First-principles data

## Ir$_{5}$Cr$_{3}$ [Cmmm, #65]
r2SCAN results
net spin moment with SOC: 0.75 μB per formula unit

## Sn$_{2}$PtSc$_{6}$ [P$\bar{6}$2m, #189]
r2SCAN results
net spin moment with SOC: 3.49 μB per formula unit

## La$_{4}$SnCBi [Cmcm, #63]
r2SCAN results
net spin moment with SOC: 0.41 μB per formula unit

## SnZnNi$_{14}$ [P4/mmm, #123]
r2SCAN results
net spin moment with SOC: 8.04 μB per formula unit

## BiInLa$_{4}$N [Cmcm, #63]
r2SCAN+rVV10 results
net spin moment with SOC: 0.48 μB per formula unit